Computed values

Compound & Symmetry & Functional & Result \\
\hline
orthorhombic Br3F & Cmc21 & HSE06+D3 & volume of the conventional unit cell 501.9 Å³; number of atoms in the cell 16 \\
tetragonal Os2NpSi2 & I4/mmm & DFT (PBEsol) & unit cell volume 162.4 Å³; number of formula units Z 2; volume per atom 16.24 Å³ \\